Crystal  Space group  Case  Theory  Remark  Result
LiGdSe2  R-3m  -  r2SCAN meta-GGA  -  K/G 1.71; longitudinal speed of sound 3.68 km s⁻¹; sound velocity v_T (shear mode) 2.11 km s⁻¹; Debye sound velocity v_D 2.34 km s⁻¹; θ_D 243 K; minimum lattice contribution to the thermal conductivity 0.53 W/m·K
zinc cobalt palladium oxide (ZnCoPdO4)  Imma  -  r²SCAN+U  -  ΔH_f -1.15 eV atom⁻¹
LuFeTeO6  P-31c  -  r²SCAN+U  -  valence-band separation E_v1 − E_v2 within the VBM spin channel 0.00 eV
copper manganese vanadium oxide (CuMnVO4)  Cmcm  -  r²SCAN+U and HSE06  -  static relative permittivity 16.2
rubidium yttrium zirconium selenide (Rb2Y2ZrSe6)  C2/m  -  r²SCAN+rVV10  -  electric field gradient (EFG) V_zz at zirconium nuclei 0.58 ×10²¹ V/m²; Zr-site field-gradient asymmetry parameter 0.79; unsigned quadrupole coupling constant (QCC) of Zr 2.48 MHz; position of the highest-frequency peak in the zirconium NQR spectrum 0.679 MHz
NaH3O2  Pbca  neutral vacant H site (Vac_H) (site 3 of 3), 48-atom cell  r²SCAN-L  -  theoretical widest DOS gap near the Fermi level E_F 3.080 eV; theoretical E_gap (HOMO-LUMO) 1.113 eV
GaBP2  P3m1  +0.8% biaxial strain in the (11-20) plane  M08-HX  -  theoretical VBM–CBM gap 2.98 eV
glassy Ta0.54Zr0.46O2.27  -  -  r²SCAN+rVV10  a learned potential made the glass  high-frequency dielectric constant 4.62; static permittivity ε_s 21.8